At the r²SCAN level, monoclinic Ni3GeP in No. 8 shows a free-carrier plasma energy without interband screening of 3.67 eV, a minimum Drude plasma frequency over polarization directions of 3.01 eV, a first (lowest) plasmon energy of 20.07 eV, a plasmonic quality factor −ε1/ε2 at 633 nm of 0.16, a total solar absorptance of an opaque surface of 41 % and a visible light transmission (VLT) through a 10 nm film of 27 %.
At the HSE06 with spin–orbit coupling level, the Ge1−xSnx (x = 0.0625)/Hg0.125Mg0.875S0.75Se0.125Te0.125 heterojunction on In0.3125Ga0.6875As(110) shows a VBM of Ge0.9375Sn0.0625 relative to Hg0.125Mg0.875S0.75Se0.125Te0.125 of 2.10 eV, a calculated Eg(Ge0.9375Sn0.0625) of 0.181 eV and a calculated Eg(Hg0.125Mg0.875S0.75Se0.125Te0.125) of 2.60 eV.
At the vdW-DF-cx level, cubic CaLaAuIn in No. 216 shows a min. optical phonon freq. at Γ (imag. as negative) of 50.10 1/cm.
At the r²SCAN level, orthorhombic CdMg2STe2 in No. 21 shows an E_f of -0.92 eV/atom.
At the rev-vdW-DF2 level, trigonal Hf2Sn3S4Se6 in No. 156 ((0001) plane strained biaxially by -0.75%) shows an energy difference ΔE with respect to the unstrained lattice of 1.256 meV/atom and a mean biaxial stress (tension positive) of -1.047 GPa.
At the r²SCAN+U level, BaYMn2O5 in P4/nmm shows a Ba 5p PDOS per atom integrated over occupied states of 5.9, a normalized first moment of the occupied Ba 5p projected density of states about EF of -12.81 eV, an Y 4d PDOS per atom integrated over occupied states of 1.2, a normalized first moment of the occupied Y 4d projected density of states about EF of -4.76 eV, a Mn 3d PDOS per atom integrated over occupied states of 5.1 and a normalized first moment of the occupied Mn 3d projected density of states about EF of -3.99 eV.
At the r²SCAN level, tetragonal Nb3P in No. 86 shows a worst-axis resistivity scaling figure of merit ρ0 × λ of 27.5 ×10⁻¹⁶ Ω m².
According to r²SCAN, tetragonal VPt12Ga3 in No. 123 has a relative change in magnetic moment per unit volumetric strain, (dM/M)/(dV/V) of 2.17 and a modulus of hydrostatic compression of 242 GPa.
At the DFT-LDA level, NbAsO5 in P4/n (remark: doubtful: it includes the strain energy of another functional's geometry) shows an E_f of -2.26 eV/atom.
According to r²SCAN, monoclinic AgHfO(PO4) in No. 15 (300 K) has a lattice thermal conductivity of 1.5 W/m·K, an isotopically pure lattice thermal conductivity of 1.5 W/m·K, a phonon thermal conductivity for a grain size of 100 nm of 1.4 W/m·K, a phonon thermal diffusivity of 0.67 mm²/s and a volumetric heat capacity at constant volume of 2.26 MJ/(m³ K).
At the r²SCAN level, SrCu5Al7 in Imm2 shows an imaginary dielectric function ε2 (interband only) at 0.5 eV of 55, an imaginary dielectric function ε2 (interband only) at 0.75 eV of 48, an imaginary dielectric function ε2 (interband only) at 1 eV of 33, an imaginary dielectric function ε2 (interband only) at 1.25 eV of 35, an imaginary dielectric function ε2 (interband only) at 1.5 eV of 34 and an imaginary dielectric function ε2 (interband only) at 2 eV of 31.
At the HSE level, O_{i} in a-Te33.33O66.67 (mean across sites) (remark: this method failed its lab check; a learned potential made the glass) shows an effective Hubbard correlation energy U of the defect in the -1 charge state of -1.15 eV.